formula  symmetry  method  calculated min. direct gap (G0W0, incl. SOC) [eV]  calculated energy of the minimum direct gap above E_g in G₀W₀ with SO coupling [eV]
Hg1 O3 Ti1  R3c  G0W0 from r2SCAN (with r2SCAN's spin-orbit coupling added)  2.57  0.00